First-principles data

Task: estimate the r²SCAN result for HfZrFeRh (space group #216).
Answer: electrons per atom (filled shells, Rh 4d) 8.2 and band centre from the Fermi level (filled shells, Rh 4d) -3.44 eV

Task: estimate the r²SCAN+rVV10 result for AgSeCl5 (space group C2/c).
Answer: electrons per atom (filled shells, Ag 4d) 9.8, band centre from the valence band top (filled shells, Ag 4d) -2.25 eV, electrons per atom (filled shells, Se 4p) 3.0, electrons per atom (filled shells, Cl 3p) 5.3 and band centre from the valence band top (filled shells, Cl 3p) -2.88 eV

Q: What does r²SCAN give for VRh3Ge2 (space group Imma)?
A: The electrons per atom (filled shells, V 3d) is 3.8, the band centre from the Fermi level (filled shells, V 3d) is -1.62 eV, the electrons per atom (filled shells, Rh 4d) is 8.4, the band centre from the Fermi level (filled shells, Rh 4d) is -3.09 eV, the electrons per atom (filled shells, Ge 4s) is 1.4 and the band centre from the Fermi level (filled shells, Ge 4s) is -9.80 eV.

Q: What does r²SCAN give for NiAg2Zn3 (space group #65)?
A: The electrons per atom (filled shells, Ni 3d) is 9.1, the band centre from the Fermi level (filled shells, Ni 3d) is -1.63 eV, the electrons per atom (filled shells, Ag 4d) is 9.9, the band centre from the Fermi level (filled shells, Ag 4d) is -5.41 eV, the electrons per atom (filled shells, Zn 3d) is 10 and the band centre from the Fermi level (filled shells, Zn 3d) is -7.66 eV.

Q: What does r²SCAN give for La2Ir2In (space group #127)?
A: The electrons per atom (filled shells, La 5d) is 2.2, the band centre from the Fermi level (filled shells, La 5d) is -2.64 eV, the electrons per atom (filled shells, La 4f) is 0.2, the band centre from the Fermi level (filled shells, La 4f) is -1.67 eV, the electrons per atom (filled shells, Ir 5d) is 8.1 and the band centre from the Fermi level (filled shells, Ir 5d) is -2.21 eV.

Task: estimate the r²SCAN+rVV10 result for Na2Tl3InI6 (space group C2/m).
Answer: electrons per atom (filled shells, I 5p) 5.4 and band centre from the valence band top (filled shells, I 5p) -2.36 eV

Task: estimate the r²SCAN result for ZrInAl2 (space group #123).
Answer: electrons per atom (filled shells, Zr 4d) 3.5, band centre from the Fermi level (filled shells, Zr 4d) -2.66 eV, electrons per atom (filled shells, In 5s) 1.0, band centre from the Fermi level (filled shells, In 5s) -6.90 eV, electrons per atom (filled shells, In 5p) 2.1 and band centre from the Fermi level (filled shells, In 5p) -4.21 eV

Q: What does r²SCAN+rVV10 give for EuGe2I6 (space group #12)?
A: The electrons per atom (filled shells, I 5p) is 5.2 and the band centre from the valence band top (filled shells, I 5p) is -3.85 eV.

Task: estimate the r²SCAN result for LaIrAsO (space group #129).
Answer: electrons per atom (filled shells, La 5d) 1.4, band centre from the Fermi level (filled shells, La 5d) -4.63 eV, electrons per atom (filled shells, La 4f) 0.2, band centre from the Fermi level (filled shells, La 4f) -3.65 eV, electrons per atom (filled shells, Ir 5d) 7.9 and band centre from the Fermi level (filled shells, Ir 5d) -3.80 eV

Task: estimate the r²SCAN result for Zr6Ga3C2N (space group #12).
Answer: electrons per atom (filled shells, C 2p) 3.2, band centre from the Fermi level (filled shells, C 2p) -3.53 eV, electrons per atom (filled shells, N 2p) 4.1 and band centre from the Fermi level (filled shells, N 2p) -5.02 eV

Task: estimate the r²SCAN result for Ag2AlAsS4 (space group #1).
Answer: electrons per atom (filled shells, Ag 4d) 9.8, band centre from the valence band top (filled shells, Ag 4d) -3.08 eV, electrons per atom (filled shells, Al 3p) 1.7, electrons per atom (filled shells, As 4s) 1.8, band centre from the valence band top (filled shells, As 4s) -10.45 eV and electrons per atom (filled shells, As 4p) 2.7

Q: What does r²SCAN+rVV10 give for Cu(NH3)Cl (space group I213)?
A: The electrons per atom (filled shells, Cl 3p) is 5.6 and the band centre from the valence band top (filled shells, Cl 3p) is -3.93 eV.

Q: What does r²SCAN give for Y2Co14Ga3 (space group #160)?
A: The electrons per atom (filled shells, Y 4d) is 2.3, the band centre from the Fermi level (filled shells, Y 4d) is -2.71 eV, the electrons per atom (filled shells, Co 3d) is 7.8, the band centre from the Fermi level (filled shells, Co 3d) is -2.80 eV, the electrons per atom (filled shells, Ga 4s) is 1.3 and the band centre from the Fermi level (filled shells, Ga 4s) is -7.50 eV.

Task: estimate the r²SCAN+rVV10 result for CuCrTe4 (space group P2/m).
Answer: electrons per atom (filled shells, Te 5p) 4.3 and band centre from the Fermi level (filled shells, Te 5p) -3.30 eV

Q: What does r²SCAN give for BaPd(SO4)2 (space group C2/m)?
A: The electrons per atom (filled shells, O 2p) is 4.9 and the band centre from the valence band top (filled shells, O 2p) is -4.08 eV.

Task: estimate the r²SCAN result for VCr3Pt12 (space group #123).
Answer: electrons per atom (filled shells, V 3d) 3.7, band centre from the Fermi level (filled shells, V 3d) -2.29 eV, electrons per atom (filled shells, Cr 3d) 4.9, band centre from the Fermi level (filled shells, Cr 3d) -2.09 eV, electrons per atom (filled shells, Pt 5d) 8.9 and band centre from the Fermi level (filled shells, Pt 5d) -3.74 eV

Q: What does r²SCAN give for double perovskite Sr2YBiO6?
A: The electrons per atom (filled shells, O 2p) is 5.1 and the band centre from the valence band top (filled shells, O 2p) is -1.22 eV.

Q: What does r²SCAN give for La3Rh4Zn4 (space group #71)?
A: The electrons per atom (filled shells, Zn 3d) is 10 and the band centre from the Fermi level (filled shells, Zn 3d) is -7.24 eV.

Q: What does r²SCAN give for Hf3Fe4As4 (space group Pm)?
A: The electrons per atom (filled shells, As 4p) is 3.8 and the band centre from the Fermi level (filled shells, As 4p) is -4.46 eV.

Q: What does r²SCAN give for Sc8RuSn2 (space group Immm)?
A: The electrons per atom (filled shells, Sn 5p) is 3.5 and the band centre from the Fermi level (filled shells, Sn 5p) is -2.80 eV.

Q: What does r²SCAN+rVV10 give for C18H16BrFO2 (space group #1)?
A: The electrons per atom (filled shells, C 2p) is 2.8, the band centre from the valence band top (filled shells, C 2p) is -4.56 eV, the electrons per atom (filled shells, H 1s) is 0.7, the band centre from the valence band top (filled shells, H 1s) is -5.43 eV, the electrons per atom (filled shells, O 2p) is 4.4 and the band centre from the valence band top (filled shells, O 2p) is -3.90 eV.

Task: estimate the r²SCAN+rVV10 result for C15H14N2O5W (space group #4).
Answer: electrons per atom (filled shells, N 2p) 3.4, band centre from the valence band top (filled shells, N 2p) -4.42 eV, electrons per atom (filled shells, H 1s) 0.7, band centre from the valence band top (filled shells, H 1s) -5.42 eV, electrons per atom (filled shells, W 5d) 5.1 and band centre from the valence band top (filled shells, W 5d) -2.22 eV

Q: What does r²SCAN give for Rb2Ni2PdS4 (space group #69)?
A: The electrons per atom (filled shells, S 3p) is 4.7 and the band centre from the valence band top (filled shells, S 3p) is -3.44 eV.

Q: What does r²SCAN+rVV10 give for NpSbTe4 (space group #12)?
A: The electrons per atom (filled shells, Np 6d) is 2.4, the electrons per atom (filled shells, Np 5f) is 4.0, the band centre from the Fermi level (filled shells, Np 5f) is -0.95 eV, the electrons per atom (filled shells, Sb 5s) is 1.8, the band centre from the Fermi level (filled shells, Sb 5s) is -8.99 eV and the electrons per atom (filled shells, Sb 5p) is 2.7.